{"formula": "HgCdAs₄", "sg": "F222, orthorhombic", "xc": "DFT (PBEsol)", "D(E) averaged from about 0.4 eV below to about 0.4 eV above EF [states/eV per atom]": 0.129, "alloy formation enthalpy from the I4122 parent compounds CdAs₂ and HgAs₂ [meV per atom]": 5.563}
{"formula": "YZnAl4", "sg": "Cmcm", "xc": "r2SCAN meta-GGA", "g(EF) [per eV per atom]": 0.37}
{"formula": "GaAgI₂Br₂", "sg": "P1, triclinic", "xc": "r²SCAN+rVV10", "formation energy relative to the convex hull [meV per atom]": 4, "cohesive energy (E_coh) [eV/atom]": 2.63, "mass per unit volume [g/cm^3]": 4.69, "formation energy per atom including spin-orbit coupling [eV/atom]": -0.612}
{"formula": "Cs2GaF5", "sg": "P4/mmm", "xc": "r2SCAN meta-GGA", "ab-plane effective electron mass [m0]": 0.54, "me*[001] [m0]": 0.65}
{"formula": "PtNiF₆", "sg": "R3̄, rhombohedral", "case": "(101̄4) surface, top layer a half-occupied layer of F, then a half-occupied layer of F and NiPtF₂", "xc": "r²SCAN+U", "surface energy [J m⁻²]": 0.90}
{"formula": "Mn₃YBa₄O₁₂", "sg": "R3̄m, rhombohedral", "case": "at a temperature of 600 K", "xc": "r²SCAN+U", "size of cubic forces relative to harmonic forces in per cent for classical thermal motion": 24, "percentage contribution of four-phonon processes to the scattering of heat-carrying phonons": 21, "tunnelling contribution as a percentage of thermal conductivity": 35}
{"formula": "columbite magnesium metaniobate", "xc": "r2SCAN meta-GGA", "me*[001] [m0]": 3.9, "conduction-band effective mass along b [m0]": 4.7, "electron m* (∥ a) [m0]": 23}
{"formula": "Nb₃Te₅", "sg": "P1, triclinic", "xc": "r²SCAN+rVV10", "formation energy [eV/atom]": -0.51}
{"formula": "Al₆Sc₅Y", "sg": "Immm, orthorhombic", "xc": "r2SCAN meta-GGA", "rigidity modulus [GPa]": 42.8, "modulus of elasticity [GPa]": 109, "Poisson ratio (ν)": 0.27, "mass per unit volume [g/cm^3]": 3.32, "bulk modulus under hydrostatic loading [GPa]": 78.4, "universal anisotropy factor AU": 6.6}
{"formula": "Zn₂Au₂Y₂LaSi₄", "sg": "Immm, orthorhombic", "xc": "r2SCAN meta-GGA", "elastic constant C11 [GPa]": 192, "elastic constant C12 [GPa]": 52.4, "elastic constant C13 [GPa]": 69.7, "elastic constant C22 [GPa]": 153, "elastic constant C23 [GPa]": 63.0, "elastic constant C33 [GPa]": 199}
{"formula": "MnGe (manganese monogermanide)", "sg": "P6/mmm, hexagonal", "xc": "r2SCAN meta-GGA", "remark": "metallic, and in good metals electrons carry most of the heat", "PBEsol Wiedemann-Franz electronic thermal conductivity κel at 300 K [W/m·K]": 32, "ratio of bulk to shear moduli (K/G)": 1.51, "longitudinal wave speed cL [km/s]": 5.87, "shear wave velocity [km/s]": 3.48, "Debye velocity [km/s]": 3.86, "θ_Debye [K]": 463, "minimum lattice thermal conductivity κ_min [W/m·K]": 1.2}
{"formula": "RaRb₄Cl₆", "sg": "Cmcm, orthorhombic", "xc": "r²SCAN+rVV10", "average Bader volume of Rb [Å^3]": 28.5, "average Bader volume of Ra [Å^3]": 31.8, "average Bader volume of Cl [Å^3]": 38.1}
{"formula": "CrB-type yttrium monosilicide", "xc": "r2SCAN meta-GGA", "mean imaginary part of the interband dielectric function from 800 to 2500 nm": 16}
{"formula": "Sn₆V₆Nb", "sg": "P6/mmm, hexagonal", "xc": "r2SCAN meta-GGA", "electron occupation of the 5p subshell per tin atom": 2.9, "occupied Sn 5p band center relative to the Fermi level [eV]": -3.37}
{"formula": "InGaSb₂(100) [P4̄m2] [zincblende (110)] deposited on La₂SiO₅(010) [P2₁/c]", "xc": "r²SCAN+rVV10", "interfacial work of separation [J m⁻²]": 0.763, "minimum interfacial distance [Å]": 2.18, "interfacial dipole [eV]": 1.39}
{"formula": "LaAg2Zn3", "sg": "P6/mmm", "xc": "r2SCAN meta-GGA", "La 5d partial density of states at the Fermi level per eV per La atom": 1.16, "La 4f partial density of states at the Fermi level per eV per La atom": 0.13, "Ag 4d partial density of states at the Fermi level per eV per Ag atom": 0.047, "Zn 3d partial density of states at the Fermi level per eV per Zn atom": 0.007}